Computed values

Formula	Space group	Method	Result
BiLi3O4	I-43m	PET-OMAD-S (machine-learned potential)	cell volume V (Z = 8) 655.1 Å³
Al2Ni3PtHf2	P3m1	MACE-MPA-0 (machine-learned potential)	unit cell volume 121.4 Å³; number of formula units Z 1
chalcopyrite GaAgSe2	I-42d	revPBE+D3(BJ)	volume of the unit cell 403.6 Å³; number of atoms in the cell 16
GeTiO3	R-3	HISS	cell volume (hexagonal axes, Z = 6) 447.8 Å³
MoTaV2Si4	Pmm2	DFT-r2SCAN	unit cell volume 112.8 Å³; number of atoms in the cell 8; volume per atom 14.10 Å³
Mo3C2	Fddd	DFT-r2SCAN	cell volume (80 atoms) 924.8 Å³; volume per atom 11.56 Å³
fluorite-type Sn2Pt	Fm-3m	rSCAN	cell volume V (Z = 4) 272.7 Å³
TiN	-	DFT-PBE	cell volume 76.70 Å³; number of formula units Z 4
ZnMg2Se2Te	I-4m2	r²SCAN+SOC	volume of the unit cell 327.9 Å³; number of formula units Z 2
MgZn2Au8	C2/m	SOGGA11	conventional cell volume (Z = 2) 372.6 Å³; volume per atom 16.94 Å³
MoCsTeO6	P312	DFT-r2SCAN	unit-cell volume (Z = 1) 163.5 Å³
HfGeSe	P4/nmm	HISS	conventional cell volume (Z = 2) 111.4 Å³
Ba5Sb2O2	P4/mmm	r²SCAN+rVV10	conventional cell volume (Z = 1) 298.1 Å³; volume per atom 33.12 Å³
Al3Ga2NAs4	R3m	SevenNet-l3i5 (machine-learned potential)	unit cell volume (hexagonal axes) 623.5 Å³; number of atoms in the cell 30
Mg2BaSb2	I4/mmm	DFT-r2SCAN	cell volume V 309.7 Å³; number of formula units Z 2
ThCeC	P4/nmm	DFT-r2SCAN	volume of the unit cell 145.5 Å³; number of atoms in the cell 6; volume per atom 24.25 Å³